Calculated properties

crystal & space group & functional & remark & energy of mixing from AgBr and NaBr in the Fm-3m structure [meV/atom] \\
\hline
Na$_{3}$AgBr$_{4}$ & Pm$\bar{3}$m & AM05 & doubtful: it includes the strain energy of another functional's geometry & 4.112 \\